Calculations on Th3P4-type La₃Te₄ with r2SCAN yield a crystal density of 6.72 g cm⁻³, an energy relative to the most stable decomposition products of 16 meV atom⁻¹, a cohesive energy of 4.84 eV atom⁻¹ and a Fermi-level density of states of 0.93 per eV per atom.
Calculations on ZrSiTe in P4/nmm with LDA yield a crystal density of 6.74 g cm⁻³, an energy relative to the most stable decomposition products of -64 meV atom⁻¹ and a Fermi-level density of states of 0.09 per eV per atom. Measurements on it find a density of 6.309 g/cm³ (tetragonal, X-ray density from lattice parameters).
Calculations on NaTl3F6 in Fm-3m with r2SCAN yield a crystal density of 7.38 g cm⁻³, an energy relative to the most stable decomposition products of -14 meV atom⁻¹ and a cohesive energy of 3.47 eV atom⁻¹.
Calculations on rhombohedral Na₆Cd₂O₈ in R3m with r2SCAN+rVV10 yield a crystal density of 4.14 g cm⁻³, an energy relative to the most stable decomposition products of 65 meV atom⁻¹ and a cohesive energy of 3.20 eV atom⁻¹.
Calculations on Sr2GeSe4 in Ama2 with r2SCAN yield a crystal density of 4.54 g cm⁻³, an energy relative to the most stable decomposition products of -16 meV atom⁻¹ and a cohesive energy of 4.02 eV atom⁻¹. As measured, it has a density of 4.66 g/cm³ (orthorhombic, calculated from lattice parameters).
With r2SCAN+rVV10, we obtain for amorphous Zr₀.₅Bi₀.₃Pb₀.₂Ox (remark: a learned potential made the glass) a volumetric mass density of 6.71 g cm⁻³.
Calculations on trigonal W₂Zn₂Li₂O₉ in P3̄c1 with r2SCAN+rVV10 yield a crystal density of 6.85 g cm⁻³, an energy relative to the most stable decomposition products of 31 meV atom⁻¹ and a cohesive energy of 5.48 eV atom⁻¹.
Calculations on amorphous S₀.₇₉As₀.₂₁ with r2SCAN+rVV10 (remark: a learned potential made the glass) yield a volumetric mass density of 2.52 g cm⁻³.
With r2SCAN, we obtain for orthorhombic Pt₃Ge₂ in Cmcm a crystal density of 14.99 g cm⁻³, an energy relative to the most stable decomposition products of 10 meV atom⁻¹, a cohesive energy of 5.40 eV atom⁻¹ and a Fermi-level density of states of 0.36 per eV per atom.
With r2SCAN+rVV10, we obtain for monoclinic InAuNa₂As₂ in P2₁/m a crystal density of 6.30 g cm⁻³, an energy relative to the most stable decomposition products of 76 meV atom⁻¹, a cohesive energy of 2.89 eV atom⁻¹ and a Fermi-level density of states of 0.04 per eV per atom.
Calculations on tetragonal Cu₂CaO₄ in I4₁/amd with r2SCAN (remark: elastically unstable) yield a crystal density of 4.20 g cm⁻³.
With r2SCAN, we obtain for trigonal MgAs₂O₆ in P3̄1m a crystal density of 5.00 g cm⁻³, an energy relative to the most stable decomposition products of -49 meV atom⁻¹ and a cohesive energy of 4.49 eV atom⁻¹.
With r2SCAN, we obtain for orthorhombic RuNa₂O₄ in Fddd a crystal density of 3.42 g cm⁻³, an energy relative to the most stable decomposition products of 63 meV atom⁻¹ and a cohesive energy of 4.24 eV atom⁻¹.
Calculations on Pb3CdSe4 in I4/mmm with r2SCAN yield a crystal density of 7.795 g cm⁻³, a mean nearest-neighbour (NN) spacing of 2.934 Å, a lattice constant a of 6.102 Å, a c lattice constant of 12.02 Å and an average nearest-neighbor distance at the 6-coordinate Cd site of 2.967 Å.
With r2SCAN, we obtain for V6MnGa in P4/mmm a crystal density of 6.78 g cm⁻³, an energy relative to the most stable decomposition products of 90 meV atom⁻¹, a cohesive energy of 4.37 eV atom⁻¹ and a Fermi-level density of states of 0.95 per eV per atom.
Calculations on triclinic In₂SiS₃ in P1̄ with r2SCAN+rVV10 yield a crystal density of 3.91 g cm⁻³, an energy relative to the most stable decomposition products of 90 meV atom⁻¹ and a cohesive energy of 3.79 eV atom⁻¹.
Calculations on cubic Hf₃MgN in Pm3̄m with r2SCAN yield a crystal density of 10.80 g cm⁻³, a mean nearest-neighbour (NN) spacing of 2.410 Å, a lattice constant a of 4.452 Å and an average nearest-neighbor distance at the 2-coordinate Hf site of 2.226 Å.
With r2SCAN, we obtain for triclinic UK₄O₅ in P1̄ a crystal density of 4.39 g cm⁻³, an energy relative to the most stable decomposition products of -42 meV atom⁻¹ and a cohesive energy of 4.78 eV atom⁻¹.
With r2SCAN+rVV10, we obtain for Ni3S4 in Fd-3m a crystal density of 4.90 g cm⁻³, an energy relative to the most stable decomposition products of -19 meV atom⁻¹, a cohesive energy of 4.37 eV atom⁻¹ and a Fermi-level density of states of 0.41 per eV per atom. Measurements on it find a density of 4.828 g/cm³ (polydymite, calculated from cell constant and ideal composition, X-ray cell).
Calculations on tetragonal CrMgRb₂F₆ in I4/mmm with r2SCAN+U yield a crystal density of 4.23 g cm⁻³.
Calculations on orthorhombic Cu₅Ca₂N₃ in Cmmm with r2SCAN yield a crystal density of 4.35 g cm⁻³, an energy relative to the most stable decomposition products of 224 meV atom⁻¹, a cohesive energy of 3.97 eV atom⁻¹ and a Fermi-level density of states of 0.19 per eV per atom.
With r2SCAN, we obtain for cubic Al₄Ir₃Ni₄Si₄ in P4̄3m a crystal density of 8.92 g cm⁻³, a cohesive energy of 5.42 eV atom⁻¹ and a Fermi-level density of states of 0.50 per eV per atom.
With r2SCAN, we obtain for monoclinic Ag₃ScP₂O₈ in C2/m a crystal density of 5.24 g cm⁻³.
Calculations on amorphous Ti₀.₆₈Bi₀.₃₂Ox with r2SCAN+rVV10 (remark: a learned potential made the glass) yield a volumetric mass density of 5.85 g cm⁻³.
Calculations on cubic cobalt triantimonide in Im3̄ with r2SCAN yield a crystal density of 7.59 g cm⁻³, an energy relative to the most stable decomposition products of -74 meV atom⁻¹ and a cohesive energy of 3.23 eV atom⁻¹. In the lab, it shows a density of 7.64 g/cm³ (skutterudite, 298 K, X-ray density).
Calculations on amorphous Te₀.₅₆As₀.₂₉Se₀.₁₅ with r2SCAN+rVV10 (remark: a learned potential made the glass) yield a mass per unit volume of 5.275 g cm⁻³, a modulus of elasticity in tension of 18.667 GPa, a mean coordination of 2.343, an average bond length d_avg of 2.641 Å and an energy of formation from the elements of 0.089 eV atom⁻¹.
With r2SCAN+rVV10, we obtain for rhombohedral SOF₇B in R3m a crystal density of 2.57 g cm⁻³, an energy relative to the most stable decomposition products of 89 meV atom⁻¹ and a cohesive energy of 4.06 eV atom⁻¹.
Calculations on monoclinic Zr₃Nd₂N₃ in P2/c with r2SCAN yield a crystal density of 7.22 g cm⁻³, an energy relative to the most stable decomposition products of 49 meV atom⁻¹ and a Fermi-level density of states of 0.58 per eV per atom.
Calculations on amorphous HfSiOx (Hf:Si = 55:45) with r2SCAN+rVV10 (remark: a learned potential made the glass) yield a mass per unit volume of 5.913 g cm⁻³, a modulus of elasticity in tension of 95.052 GPa, an average cation CN of 5.095, an average bond length d_avg of 1.926 Å and an energy of formation from the elements of -3.330 eV atom⁻¹.
With r2SCAN+rVV10, we obtain for orthorhombic NbSbO₄ in Pna2₁ a crystal density of 5.77 g cm⁻³, an energy relative to the most stable decomposition products of -37 meV atom⁻¹ and a cohesive energy of 5.81 eV atom⁻¹. In the lab, it shows a density of 5.68 g/cm³ (stibiocolumbite, calculated from unit cell, X-ray).
Calculations on orthorhombic V₃Sc₂O₆ in Pnma with r2SCAN+U yield a crystal density of 4.63 g cm⁻³ and an energy relative to the most stable decomposition products of 65 meV atom⁻¹.
With r2SCAN, we obtain for monoclinic AlFePr₂N₄ in P2₁/m a crystal density of 6.46 g cm⁻³ and an energy relative to the most stable decomposition products of 109 meV atom⁻¹.